[r²SCAN+rVV10] TiNbC (P3m1, trigonal), P3m1 site ordering, fraction of unlike pairs = 50%: density of states within about 0.4 eV of the Fermi level = 0.749 states/eV per atom
[r²SCAN+rVV10] SrIr₃GaAl₂ (P4/nmm, tetragonal), (001) slab: surface energy = 0.45 J/m²
[r²SCAN with HSE06 band edges] Ba2Si5N8 (Pmn21), Ba vacancy, site 2a at 0 0.12 0, in the growth that favours it most (remark: further charges may be stable): formation energy with Fermi level at valence band top (charge +2) = 3.53 eV, formation energy with Fermi level at valence band top (charge 0) = 4.40 eV, formation energy with Fermi level at valence band top (charge -1) = 4.58 eV, formation energy with Fermi level at valence band top (charge -2) = 5.78 eV
[r2SCAN] MgIn₅O₈ (F4̄3m, cubic): phonon-limited resistivity at 300 K along the best direction in r2SCAN, with any correction for spin-orbit coupling = 42.37 μΩ cm
[r²SCAN shifted to the HSE06 gap+SOC] Tl₂PbMo₂O₈ (R3̄m, rhombohedral): refractive index at 589 nm (across c) = 2.26, refractive index at 589 nm (along c) = 2.23
[HSE06] Ag₂In₂TeSe₃ (C2, monoclinic), (110) slab, outermost layer Ag, subsurface Se, from the bulk band edges: surface ionization energy = 5.63 eV
[r2SCAN] IrPd₂In₄ (I4/mmm, tetragonal) (remark: metallic, and in good metals electrons carry most of the heat): bulk over shear modulus = 4.08, longitudinal sound speed = 3.99 km/s, transverse sound speed = 1.72 km/s, mean sound speed = 1.94 km/s, Debye temperature = 216 K, minimum lattice thermal conductivity = 0.58 W/(m K)
[r2SCAN] Sr₄Pd₄O₁₁ (P1, triclinic): bulk over shear modulus = 2.79, longitudinal sound speed = 5.57 km/s, transverse sound speed = 2.75 km/s, mean sound speed = 3.08 km/s, Debye temperature = 390 K, minimum lattice thermal conductivity = 1.1 W/(m K)
[r²SCAN+rVV10] Na₃InPu₃Se₈ (R3̄m, rhombohedral): energy of formation = -1.50 eV per atom
[r²SCAN+SOC] BaPdSi3 (I4mm): energy of formation = -0.50 eV per atom
[r2SCAN] IrAg₂CuAl₄ (P3m1, trigonal): lowest optical phonon at the zone centre (negative if imaginary) = 42.33 cm⁻¹
[r2SCAN] BaAu₃Al₂ (Cmcm, orthorhombic): quadrupole coupling size (Al) = 3.41 MHz, highest NQR line (Al) = 0.951 MHz